Calculated properties

Formula  Space group  Case  Method  Remark  Result  measured
diamond-cubic Ge  Fd-3m  -  r2SCAN+rVV10  -  mean surface energy of the equilibrium shape 1.277 J/m²; flatness of the equilibrium shape 1; elongation of the equilibrium shape 1; sphericity of the equilibrium shape 0.98; formation energy of a 5 nm particle 0.220 eV per atom  surface energy 1.06 J/m² ({111} implied)
Sc6Sn2ON  Fm-3m  -  r2SCAN  -  field gradient Vzz (Sc) -5.21 ×10²¹ V/m²; field gradient's asymmetry (Sc) 0.00; quadrupole coupling size (Sc) 27.7 MHz; highest NQR line (Sc) 5.94 MHz; field gradient Vzz (Sn) 0.00 ×10²¹ V/m²; field gradient Vzz (O) 0.00 ×10²¹ V/m²  -
orthorhombic Ni5 Sr1 Zn7  Imm2  -  r2SCAN  -  theoretical band gap 0.00 eV  -
BaLa2MnN4  Cmcm  -  r2SCAN  has imaginary modes  most imaginary phonon frequency -35 cm-1; highest phonon frequency 693 cm-1  -
rhombohedral P1 Sb1 Y2  R-3m  -  r2SCAN+rVV10  -  absorption of a small sphere in water (400 to 700 nm) 11 μm²/μm³; absorption of a small sphere in water (700 to 1350 nm) 5.8 μm²/μm³  -
orthorhombic Ag1 K1 O4 P1  Pna2_1  -  r2SCAN  -  mean Bader basin volume (K) 19.1 Å³; mean Bader basin volume (Ag) 17.8 Å³; mean Bader basin volume (P) 3.0 Å³; mean Bader basin volume (O) 16.2 Å³  -
CsCdPO4  P21  -  r2SCAN  -  powder d 0.77 pm/V; largest d with pump and harmonic polarised alike 1.10 pm/V; Miller ratio 0.152 pm/V  -
Ba2SrAlO  P4/mmm  -  BLYP  -  volume 32.9 Å³ per atom  -
orthorhombic Mo1 O3 Pr1  Pnma  -  r2SCAN+U  4f moments left out  largest atomic moment 1.68 μB; magnetisation 0.00 T; lead of parallel spins over the best other order -79 meV per magnetic atom  -
ScMnF5  C2/c  neutral F vacancy (site 1 of 3), 28-atom cell, from the pure elements  LDA  doubtful: it includes the strain energy of another functional's geometry  formation energy 6.65 eV  -
tetragonal Co2 Sc1 Ti1  P4/mmm  -  r2SCAN  -  field gradient Vzz (Sc) 1.09 ×10²¹ V/m²; field gradient's asymmetry (Sc) 0.00; quadrupole coupling size (Sc) 5.81 MHz; highest NQR line (Sc) 1.25 MHz; field gradient Vzz (Ti) -0.74 ×10²¹ V/m²; field gradient's asymmetry (Ti) 0.00  -
Rb2ScSi4O10F  I4/m  -  r2SCAN  -  elastic constant (C16) 1.3 GPa  -
trigonal Mo2 S3 Se1  P3m1  nickel substituting for molybdenum, Wyckoff position 1b at (1/3, 2/3, 0.49)  r2SCAN+rVV10 with HSE06 band edges  -  zero phonon line (hole capture at charge -1) 0.72 eV; relaxation energy (hole capture at charge -1) 0.08 eV; emission peak if radiative (hole capture at charge -1) 0.64 eV; emission width at 300 K (hole capture at charge -1) 0.15 eV  -
orthorhombic Cu1 F1 S2  C222_1  -  HSE06 with spin–orbit coupling  -  undoped conductivity over relaxation time (300 K) 60 ×10¹⁸ per Ω m s; undoped conductivity over relaxation time (600 K) 61 ×10¹⁸ per Ω m s; undoped conductivity over relaxation time (900 K) 63 ×10¹⁸ per Ω m s  -
orthorhombic Cs3 S4 V1  Pnma  -  HSE06  -  theoretical band gap 2.88 eV  -
cubic K2 Np1 O6 Ti1  Fm-3m  -  r2SCAN  -  electron density of states mass 6.9 m_e; effective density of conduction states at 300 K 4.6e+20 per cm³; distance to the next conduction band of its spin 0.00 eV; hole density of states mass 42 m_e; effective density of valence states at 300 K 6.7e+21 per cm³; distance to the next valence band of its spin 0.27 eV  -